| crystal | symmetry | case | method | remark | result |
|---|---|---|---|---|---|
| SrNiBr6 | R-3m | - | r²SCAN | - | V/N 30 Å³ per atom |
| InRhIrO6 | P-31c | - | r²SCAN | - | number of 5d electrons per iridium atom in filled states 6.3; E_F-referenced center of mass of the occupied Ir 5d partial DOS -4.49 eV; number of 2p electrons per oxygen atom in filled states 4.8; E_F-referenced center of mass of the occupied O 2p partial DOS -4.07 eV |
| MnAu8Cu2 | - | film, in (110) orientation,, about 8 Å thick (on the ordered crystal's own axes) | PBEsol | - | lattice parameter a 6.362 Å; b-axis lattice constant 7.385 Å; average nearest-neighbor distance ⟨d_NN⟩ 2.649 Å; out-of-plane distance between the outermost atoms 7.069 Å |
| Sn2SbAs5 | Fmm2 | - | r²SCAN | - | D_calc 6.262 g cm⁻³; average nearest-neighbor distance ⟨d_NN⟩ 2.634 Å; lattice parameter a 7.933 Å; b-axis lattice constant 11.24 Å; lattice constant c 8.729 Å; mean Sb–neighbor distance (6 nearest neighbors) 2.940 Å |
| TaAs2(10-1) [C2/m]/BaMg2Bi2(0001) [P-3m1] interface | - | - | r²SCAN+rVV10 | this method failed a lab check: work of separation | interface separation energy 0.70 J m⁻² |
| Cu4TiS4 | I-42m | - | r²SCAN | - | elastic constant C11 136 GPa; elastic constant C12 55.9 GPa; elastic constant C13 62.9 GPa; elastic constant C33 117 GPa; elastic constant C44 40.4 GPa; elastic constant C66 52.2 GPa |
| cubic yttrium oxide fluoride | F-43m | - | r²SCAN | - | average vibrational frequency of the yttrium atoms 190 cm^-1; average vibrational frequency of the oxygen atoms 392 cm^-1; average vibrational frequency of the fluorine atoms 332 cm^-1 |
| C9H9ClCuN5 | P-1 | - | r²SCAN+rVV10 | - | V/N 10 Å³ per atom |
| BaCu6Ge2S8 | Pbcm | Gd-on-Cu substitution, site 8e at 0.44 0.59 0.55, in the growth that favours it most | r²SCAN with HSE06 band edges | further charges may be stable | E_f(q = +1, E_F = E_VBM) 1.40 eV; E_f(q = 0, E_F = E_VBM) 2.44 eV; E_f(q = -1, E_F = E_VBM) 4.32 eV; E_f(q = -2, E_F = E_VBM) 5.93 eV |
| chalcopyrite silver thioaluminate | - | Cl-on-S substitution | r²SCAN with HSE06 band edges | - | donor level (+1/0) above E_v 2.99 eV; donor level (+1/0) below E_c 0.16 eV; acceptor level (0/−1) above E_v 3.02 eV; acceptor level (0/−1) below E_c 0.13 eV |
| MnNi2CdSn | P3m1 | - | r²SCAN | - | V/N 16 Å³ per atom |
| Mg5Ir2 | P63/mmc | - | r²SCAN | - | DOS at the Fermi level (SOC included) 0.36 per eV per atom; cohesive energy with SOC 3.38 eV atom⁻¹ |
| scandium monoboride (ScB) | P-6m2 | - | r²SCAN | the magnetic order is undecided | maximum local magnetic moment 0.46 μ_B; net magnetization 0.14 T; unsigned degree of spin polarisation at E_F 8 %; E(lowest non-FM order) − E(FM) 1 meV per magnetic atom |
| CsRbIn2Br4 | P1 | - | HSEsol | - | calculated band-gap energy 2.8 eV |
| CaLu2SnO6 | R3 | - | SevenNet-0 (machine-learned potential) | without LO-TO splitting | ω_max(Γ) 591 cm^-1 |
| Li4PtRhO6 | C2 | - | r²SCAN | - | CBM effective mass 27.00 m₀ |
| C8H12BClN4Se2Zn | P-1 | - | r²SCAN+rVV10 | - | E_above_hull 253 meV/atom; cohesive energy 4.44 eV atom⁻¹; D_calc 2.26 g cm⁻³ |
| CuNbO3 | C2/m | C-on-O substitution, site 4i at 0.13 0 0.44 | HSE06 | - | transition level (+4/+3) above E_v 0.63 eV; transition level (+4/+3) below E_c 1.58 eV; triple donor level (+3/+2) above E_v 0.83 eV; triple donor level (+3/+2) below E_c 1.37 eV |
| Rb2CuClF3 | Aea2 | - | HSE06 | - | calculated band-gap energy 4.6 eV |
| Cr2InAs3 | Pmn21 | - | r²SCAN+rVV10 | - | D_calc 6.10 g cm⁻³; formation energy with respect to competing phases 126 meV/atom; cohesive energy 3.49 eV atom⁻¹; DOS at the Fermi level 0.23 per eV per atom |
| wurtzite ZnO | P63mc | Li on Zn's site next to Sn on Zn's site | HSE06 | Li_Zn probably holds its hole too weakly here | complex binding energy for Li_Zn⁻¹ + Sn_Zn⁺² -> (Li_Zn–Sn_Zn)⁺¹ (energy cost of separating the pair) 1.11 eV |
| monoclinic zirconium(IV) oxide | - | Cl-on-O substitution, site 4e at 0.43 0.17 0.66 | r²SCAN with HSE06 band edges | - | donor level (+1/0) above E_v 4.79 eV; donor level (+1/0) below E_c 0.41 eV |
| KNaUSiO6 | P42/m | - | HSE06 | - | calculated band-gap energy 4.0 eV |
| Rh3Bi | Pm-3m | - | r²SCAN | - | E_form 0.0 eV atom⁻¹ |
| Ti2PdGe2 | C2/m | - | r²SCAN | - | calculated band-gap energy 0.0 eV |
| rock-salt germanium(II) selenide | Fm-3m | CB electrons | r²SCAN + spin-orbit coupling | The undoped crystal's own electrons and holes change the coefficient by 10 μV/K or more up to 10¹⁹ per cm³ at 300 K, up to 10¹⁹ at 600 K and up to 10²⁰ at 900 K, and the second set's often at heavier doping and lower temperature too. Those values, of which some even have their sign reversed, hang on the gap, and on giving electrons and holes the same relaxation time. r2SCAN usually makes a gap too narrow. HSE06 gives these bands a gap of 0.14 eV | largest ratio of power factor to scattering time at 300 K 40 ×10¹⁰ W/(m K² s); largest ratio of power factor to scattering time at 600 K 160 ×10¹⁰ W/(m K² s); largest ratio of power factor to scattering time at 900 K 340 ×10¹⁰ W/(m K² s) |
| silver aluminium diselenide (AgAlSe2) | P3m1 | - | PBEsol | - | lowest zone-center optical phonon frequency (negative if imaginary) 52.77 cm^-1 |
| Cu5Sn4 | P21/c | - | r²SCAN | - | ⟨q_Bader⟩(Cu) -0.18 e; ⟨q_Bader⟩(Sn) 0.23 e |
| Y4CSe3 | I4/mmm | - | r²SCAN | - | lightness (L*) 54; a* (CIELAB colour) 0.00; yellowness (b*) 2; CIELAB chroma 2 |
| Ba3Se4I2 | C2/c | - | r²SCAN+rVV10 | - | EFG V_zz (I) -5.36 ×10²¹ V/m²; iodine electric field gradient (EFG) asymmetry parameter 0.24; absolute value of eQV_zz/h at the iodine nucleus 89.2 MHz; highest nuclear quadrupole resonance frequency of iodine 26.5 MHz |
| La3AlS6 | Cmc21 | - | r²SCAN+rVV10 | - | B/G ratio 2.57; compressional wave velocity 4.89 km s⁻¹; transverse sound velocity 2.47 km s⁻¹; average acoustic velocity 2.77 km s⁻¹; Debye temperature 279 K; κ_min 0.63 W/(m·K) |
| Ca11La3Sm2O14 | P4mm | compare: mixture | RPBE | 4f levels left out | volume calculated with the RPBE functional 16.61 Å³ per atom; ΔE_f (RPBE) -2.516 eV atom⁻¹ |